formula; symmetry; system; functional; result
RuIrZnSn; F-43m, No. 216; 99Ru nuclear gamma resonance (NGR) spectrum; r2SCAN meta-GGA; "isomer shift against Ru metal (Ru) -0.77 mm/s; quadrupole coupling (Ru) 0.00 mm/s"
CrMnRuSb; F-43m, No. 216; 99Ru nuclear gamma resonance (NGR) spectrum; r2SCAN meta-GGA; "isomer shift against Ru metal (Ru) -0.61 mm/s; quadrupole coupling (Ru) 0.00 mm/s"
Sc3Zr3RuBi2; P-62m, No. 189; 99Ru nuclear gamma resonance (NGR) spectrum; r2SCAN meta-GGA; "isomer shift against Ru metal (Ru) 0.28 mm/s; quadrupole coupling (Ru) 0.73 mm/s; field gradient Vzz (Ru) 9.45 ×10²¹ V/m²; field gradient's asymmetry (Ru) 0.00"
TaCoRuSn; F-43m, No. 216; 99Ru nuclear gamma resonance (NGR) spectrum; r2SCAN meta-GGA; "isomer shift against Ru metal (Ru) -0.28 mm/s; quadrupole coupling (Ru) 0.00 mm/s"
RuGa3; P42/mnm; 99Ru Mössbauer spectrum; r2SCAN meta-GGA; "isomer shift against Ru metal (Ru) -0.37 mm/s; quadrupole coupling (Ru) 0.13 mm/s; field gradient Vzz (Ru) 1.73 ×10²¹ V/m²; field gradient's asymmetry (Ru) 0.42"